* monoclinic MoRhPd₄ (space group No. 10): r2SCAN states at the Fermi level per eV per atom of its element (Mo 4d) 1.06, states at the Fermi level per eV per atom of its element (Rh 4d) 1.31, states at the Fermi level per eV per atom of its element (Pd 4d) 0.61
* orthorhombic GdThTe₄ (space group No. 44): r2SCAN+rVV10 states at the Fermi level per eV per atom of its element (Gd 5d) 0.23, states at the Fermi level per eV per atom of its element (Gd 4f) 0.021, states at the Fermi level per eV per atom of its element (Th 6d) 0.25, states at the Fermi level per eV per atom of its element (Th 5f) 0.092, states at the Fermi level per eV per atom of its element (Te 5s) 0.006, states at the Fermi level per eV per atom of its element (Te 5p) 0.10
* KPdNpSe3 (space group Cmcm): r2SCAN+rVV10 states at the Fermi level per eV per atom of its element (Pd 4d) 0.71, states at the Fermi level per eV per atom of its element (Np 6d) 0.16, states at the Fermi level per eV per atom of its element (Np 5f) 0.61, states at the Fermi level per eV per atom of its element (Se 4p) 0.33
* tetragonal La₄TiN₅ (space group No. 79): r2SCAN states at the Fermi level per eV per atom of its element (La 5d) 0.41, states at the Fermi level per eV per atom of its element (La 4f) 0.042, states at the Fermi level per eV per atom of its element (Ti 3d) 0.15, states at the Fermi level per eV per atom of its element (N 2p) 0.046
* orthorhombic Ca₃Zn₉Ga₂ (space group No. 71): r2SCAN states at the Fermi level per eV per atom of its element (Ca 3d) 0.51, states at the Fermi level per eV per atom of its element (Zn 3d) 0.007, states at the Fermi level per eV per atom of its element (Ga 4s) 0.038, states at the Fermi level per eV per atom of its element (Ga 4p) 0.36
* Ba3Ag3Al8 (space group Immm): r2SCAN states at the Fermi level per eV per atom of its element (Ba 5d) 0.46, states at the Fermi level per eV per atom of its element (Ag 4d) 0.030, states at the Fermi level per eV per atom of its element (Al 3p) 0.22
* orthorhombic Ca₃Zn₂Si₃ (space group No. 63): r2SCAN states at the Fermi level per eV per atom of its element (Ca 3d) 0.39, states at the Fermi level per eV per atom of its element (Zn 3d) 0.008, states at the Fermi level per eV per atom of its element (Si 3p) 0.21
* orthorhombic La₂EuRhPt₂Pb₃ (space group No. 38): r2SCAN states at the Fermi level per eV per atom of its element (Pb 6s) 0.016, states at the Fermi level per eV per atom of its element (Pb 6p) 0.50
* monoclinic Ca₂Ir₂In₃ (space group No. 12): r2SCAN states at the Fermi level per eV per atom of its element (Ca 3d) 0.26, states at the Fermi level per eV per atom of its element (Ir 5d) 0.42, states at the Fermi level per eV per atom of its element (In 5s) 0.060, states at the Fermi level per eV per atom of its element (In 5p) 0.39
* triclinic Ni₃Pd₂Pt (space group No. 2): r2SCAN states at the Fermi level per eV per atom of its element (Ni 3d) 1.10, states at the Fermi level per eV per atom of its element (Pd 4d) 0.58, states at the Fermi level per eV per atom of its element (Pt 5d) 0.55
* hexagonal BaSr (space group No. 194): r2SCAN states at the Fermi level per eV per atom of its element (Ba 5d) 0.84, states at the Fermi level per eV per atom of its element (Sr 4d) 0.50
* monoclinic Pd₂Zn₆Al (space group No. 12): r2SCAN states at the Fermi level per eV per atom of its element (Pd 4d) 0.22, states at the Fermi level per eV per atom of its element (Zn 3d) 0.007, states at the Fermi level per eV per atom of its element (Al 3p) 0.56
* monoclinic Fe₂Al₉ (space group No. 14): r2SCAN states at the Fermi level per eV per atom of its element (Fe 3d) 0.66, states at the Fermi level per eV per atom of its element (Al 3p) 0.17
* CaAg2ZnGa (space group Imm2): r2SCAN states at the Fermi level per eV per atom of its element (Ca 3d) 0.42, states at the Fermi level per eV per atom of its element (Ag 4d) 0.049, states at the Fermi level per eV per atom of its element (Zn 3d) 0.009, states at the Fermi level per eV per atom of its element (Ga 4s) 0.066, states at the Fermi level per eV per atom of its element (Ga 4p) 0.68
* orthorhombic Ti₂TaC₃ (space group No. 62): r2SCAN states at the Fermi level per eV per atom of its element (Ti 3d) 0.37, states at the Fermi level per eV per atom of its element (Ta 5d) 0.30, states at the Fermi level per eV per atom of its element (C 2p) 0.14
* orthorhombic Y₃CO₂ (space group No. 71): r2SCAN states at the Fermi level per eV per atom of its element (Y 4d) 0.34, states at the Fermi level per eV per atom of its element (C 2p) 0.081, states at the Fermi level per eV per atom of its element (O 2p) 0.038
* orthorhombic Ti₄InC (space group No. 63): r2SCAN states at the Fermi level per eV per atom of its element (Ti 3d) 0.90, states at the Fermi level per eV per atom of its element (In 5s) 0.007, states at the Fermi level per eV per atom of its element (In 5p) 0.076, states at the Fermi level per eV per atom of its element (C 2p) 0.060
* cubic TlCu₃S₃ (space group No. 223): r2SCAN states at the Fermi level per eV per atom of its element (Tl 6s) 0.020, states at the Fermi level per eV per atom of its element (Tl 6p) 0.028, states at the Fermi level per eV per atom of its element (Cu 3d) 0.62, states at the Fermi level per eV per atom of its element (S 3p) 0.78
* Tb4ZrAl15 (space group R-3m): r2SCAN states at the Fermi level per eV per atom of its element (Tb 5d) 0.34, states at the Fermi level per eV per atom of its element (Zr 4d) 0.48, states at the Fermi level per eV per atom of its element (Al 3p) 0.15
* monoclinic Ni₄Au₂Sn₇ (space group No. 12): r2SCAN states at the Fermi level per eV per atom of its element (Ni 3d) 0.36, states at the Fermi level per eV per atom of its element (Au 5d) 0.087, states at the Fermi level per eV per atom of its element (Sn 5s) 0.067, states at the Fermi level per eV per atom of its element (Sn 5p) 0.29
* monoclinic Ni₅Pt₄Cu (space group No. 12): r2SCAN states at the Fermi level per eV per atom of its element (Ni 3d) 1.12, states at the Fermi level per eV per atom of its element (Pt 5d) 0.50, states at the Fermi level per eV per atom of its element (Cu 3d) 0.26
* LiCdZn2F8 (space group C2/m): r2SCAN states at the Fermi level per eV per atom of its element (Cd 4d) 0.18, states at the Fermi level per eV per atom of its element (Zn 3d) 0.57, states at the Fermi level per eV per atom of its element (F 2p) 0.35
* Sc3Se4 (space group Cmmm): r2SCAN states at the Fermi level per eV per atom of its element (Sc 3d) 0.59, states at the Fermi level per eV per atom of its element (Se 4p) 0.042
* tetragonal CaNiSi₃ (space group No. 107): r2SCAN states at the Fermi level per eV per atom of its element (Ca 3d) 0.12, states at the Fermi level per eV per atom of its element (Ni 3d) 0.25, states at the Fermi level per eV per atom of its element (Si 3p) 0.23